Task: estimate the r²SCAN+U result for Fr2CrF5 [P4/mmm].
Answer: mean Bader effective charge Q_B of Fr 0.94 e, mean Bader effective charge Q_B of Cr 2.05 e and mean Bader effective charge Q_B of F -0.79 e

Task: estimate the r2SCAN meta-GGA result for LiHoO2 [P21/c].
Answer: mean Bader effective charge Q_B of Li 0.89 e, mean Bader effective charge Q_B of Ho 2.14 e and mean Bader effective charge Q_B of O -1.51 e

Q: What does r2SCAN meta-GGA give for LaCu3Si [I4mm]?
A: The mean Bader effective charge Q_B of La is 1.55 e, the mean Bader effective charge Q_B of Cu is -0.38 e and the mean Bader effective charge Q_B of Si is -0.43 e.

Task: estimate the r²SCAN+rVV10 result for TlScSnTe3 [P21/m].
Answer: mean Bader effective charge Q_B of Tl 0.51 e, mean Bader effective charge Q_B of Sc 1.69 e, mean Bader effective charge Q_B of Sn 0.51 e and mean Bader effective charge Q_B of Te -0.90 e

Q: What does r2SCAN meta-GGA give for TlTaTeO6 [P312]?
A: The mean Bader effective charge Q_B of Tl is 0.88 e, the mean Bader effective charge Q_B of Ta is 3.01 e, the mean Bader effective charge Q_B of Te is 3.42 e and the mean Bader effective charge Q_B of O is -1.22 e.

Task: estimate the r2SCAN meta-GGA result for CaSeO4 [I41/amd].
Answer: mean Bader effective charge Q_B of Ca 1.68 e, mean Bader effective charge Q_B of Se 3.01 e and mean Bader effective charge Q_B of O -1.17 e

Task: estimate the r²SCAN+rVV10 result for Cs2SnPo3 [C2/m].
Answer: mean Bader effective charge Q_B of Cs 0.76 e, mean Bader effective charge Q_B of Sn 0.54 e and mean Bader effective charge Q_B of Po -0.69 e

Task: estimate the r2SCAN meta-GGA result for Mg2RhH5 [P4/nmm].
Answer: mean Bader effective charge Q_B of Mg 1.68 e, mean Bader effective charge Q_B of Rh -0.94 e and mean Bader effective charge Q_B of H -0.48 e